Calculated properties

film of tetragonal NbP(101) on delafossite CuCrO2(11-20); r²SCAN+rVV10 (remark: this method failed a lab check: work of separation); work per unit area to separate the interface into two free surfaces 1.74 J/m2
film of tetragonal Ta2Si(112) on hexagonal WN(0001); r²SCAN+rVV10; work per unit area to separate the interface into two free surfaces 6.31 J/m2; shortest nearest-neighbour distance across the interface 2.54 Å; contact potential difference (CPD) -1.18 eV
film of TiO2(112) [I41/amd] on rhombohedral NaInS2(10-14); r²SCAN+rVV10; work per unit area to separate the interface into two free surfaces 0.785 J/m2; shortest nearest-neighbour distance across the interface 2.20 Å; interface dipole 0.902 eV
Fm-3m CaF2(110) on R-3 CaSnO3(01-12); r²SCAN+rVV10; work per unit area to separate the interface into two free surfaces 1.12 J/m2; shortest nearest-neighbour distance across the interface 2.05 Å; interface dipole -0.84 eV